r²SCAN+rVV10 run on TlCuZrTe3 [P21/m, #11] finished: electric field gradient V_zz at Zr = -2.91 ×10²¹ V/m², asymmetry parameter of the electric field gradient at Zr = 0.02, magnitude of the Zr quadrupole coupling constant = 12.4 MHz, Zr NQR frequency ν_NQR (highest line) = 3.72 MHz